First-principles data

| crystal | symmetry | method | calculated minimum vertical gap between the valence and conduction bands [eV] |
|---|---|---|---|
| MgZrO₃ | R3̄ | HSE06 | 6.24 |